crystal & space group & functional & bulk modulus in HSE06 [GPa] & shear modulus in HSE06 [GPa] & Young's modulus in HSE06 [GPa] \\
\hline
intermetallic IrCuAl$_3$ & P3m1 & HSE06 & 141 & 82 & 207 \\
gallium aluminum nitride Ga$_2$AlN$_3$ & Imm2 & HSE06 & 203 & 119 & 299 \\